Compound & Symmetry & Theory & Result \\
\hline
AuSn & P2$_{1}$/m & PBEsol & unit cell volume 85.93 Å³; number of atoms in the cell 4 \\
Y2PtAs2 & P63mc & r2SCAN & unit cell volume 222.1 Å³; number of atoms in the cell 10; volume per atom 22.21 Å³ \\
Ti$_{4}$Pt & R$\bar{3}$m & PBEsol & unit cell volume (hexagonal axes) 233.8 Å³; number of formula units Z 3 \\
Na5Au3Hf4O12 & C2/m & r2SCAN & unit cell volume 644.6 Å³; number of formula units Z 2 \\
Ca$_{2}$PbSb$_{2}$ & Immm & BEEF-vdW & unit cell volume (Z = 2) 315.9 Å³ \\
Mo$_{5}$N$_{4}$ & R$\bar{3}$m & r2SCAN & unit cell volume (hexagonal axes, Z = 3) 287.8 Å³; volume per atom 10.66 Å³ \\
La$_{9}$In$_{4}$ & I4/m & r2SCAN & unit cell volume 884.5 Å³; number of formula units Z 2 \\
WV$_{5}$N$_{6}$ & C2/m & MACE-MPA-0 (machine-learned potential) & unit cell volume (24 atoms) 218.6 Å³; volume per atom 9.109 Å³ \\
ZrIr$_{2}$Si & Cmcm & PBEsol & unit cell volume (Z = 4) 245.2 Å³; volume per atom 15.32 Å³ \\
zinc-blende InSb & F-43m & CHGNet 0.3.0 (machine-learned potential) & unit cell volume 293.2 Å³; number of formula units Z 4; volume per atom 36.65 Å³ \\
Ag$_{2}$AlGaTe$_{4}$ & I$\bar{4}$ & PBEsol+D3(BJ) & unit cell volume 460.6 Å³; number of formula units Z 2; volume per atom 28.79 Å³ \\
SrMgO$_{2}$ & P3$_{1}$21 & optB86b-vdW & unit cell volume (Z = 3) 184.7 Å³; volume per atom 15.40 Å³ \\
Y$_{2}$Ni$_{2}$O$_{7}$ & Fd$\bar{3}$m & PBEsol & unit cell volume (Z = 8) 933.7 Å³ \\
Sn2Pb3Se3Te2 & R-3m & PET-OMat-S (machine-learned potential) & unit cell volume (hexagonal axes) 935.2 Å³; number of atoms in the cell 30 \\
melilite-type La$_{2}$Be$_{2}$GeO$_{7}$ & - & r2SCAN & unit cell volume 292.8 Å³; number of formula units Z 2; volume per atom 12.20 Å³ \\
Li$_{8}$Ba$_{2}$Bi$_{3}$Sb & Pm & PET-MAD-S 1.6 (machine-learned potential) & unit cell volume (Z = 1) 360.4 Å³ \\
WCoP & P$\bar{6}$2m & r2SCAN & unit cell volume 108.2 Å³; number of formula units Z 3; volume per atom 12.02 Å³ \\
FrNa$_{2}$SbS$_{4}$ & I$\bar{4}$2m & HSE06 & unit cell volume 498.7 Å³; number of formula units Z 2 \\
La$_{2}$O$_{3}$ & Pnma & HSE06 & unit cell volume 315.0 Å³; number of atoms in the cell 20 \\
LiMn$_{2}$F$_{6}$ & P2$_{1}$/c & r2SCAN & unit cell volume 205.4 Å³; number of atoms in the cell 18 \\
AcCuTeO$_{6}$ & P312 & SevenNet-l3i5 (machine-learned potential) & unit cell volume 125.3 Å³; number of formula units Z 1; volume per atom 13.93 Å³ \\
Li$_{2}$NbF$_{6}$ & P312 & MS-B86bl & unit cell volume 109.8 Å³; number of atoms in the cell 9 \\
TlCdCl$_{3}$ & Pm$\bar{3}$m & vdW-DF-C09 & unit cell volume (Z = 1) 137.0 Å³ \\
Hf$_{3}$Si & I$\bar{4}$ & SevenNet-l3i5 (machine-learned potential) & unit cell volume (32 atoms) 639.3 Å³ \\
Cd2SbPO6 & Cmcm & PBEsol & unit cell volume (40 atoms) 578.0 Å³; volume per atom 14.45 Å³ \\
SnMoS$_{4}$ & Cm & PBE+D3(BJ) & unit cell volume (Z = 2) 235.5 Å³ \\
LiCH$_{3}$S$_{3}$ & Pna2$_{1}$ & r2SCAN+D4 & unit cell volume (Z = 4) 589.8 Å³ \\
Zn$_{2}$Cu$_{3}$Ge & R$\bar{3}$m & PBEsol & unit cell volume (hexagonal axes) 238.6 Å³; number of atoms in the cell 18 \\
elpasolite K$_{2}$NaAlF$_{6}$ & - & r2SCAN & unit cell volume 528.4 Å³; number of atoms in the cell 40 \\
Cs$_{2}$LaReN$_{4}$ & I$\bar{4}$ & SevenNet-0+D3(BJ) (machine-learned potential) & unit cell volume 356.8 Å³; number of atoms in the cell 16 \\
Na3TeF & Pm-3m & LDA & unit cell volume (5 atoms) 95.16 Å³ \\
Ga$_{2}$AlB$_{2}$As$_{5}$ & Cm & MACE-MPA-0 (machine-learned potential) & unit cell volume (Z = 2) 388.5 Å³ \\